{"compound": "MgPt2In", "space_group": "I4/mmm", "method": "r2SCAN+rVV10", "unit cell volume [Å³]": 130.3, "number of formula units Z": 2}
{"compound": "RbLiVCl6", "space_group": "P312", "method": "r2SCAN+U+rVV10", "unit cell volume [Å³]": 246.7, "number of formula units Z": 1}
{"compound": "corundum-type In2O3", "space_group": "R-3c", "method": "PBE+D3(BJ)", "unit cell volume (hexagonal axes, 30 atoms) [Å³]": 396.0}
{"compound": "Re2Os5B4", "space_group": "R3m", "method": "DFT (PBE)", "unit cell volume (hexagonal axes) [Å³]": 382.8, "number of formula units Z": 3, "volume per atom [Å³]": 11.60}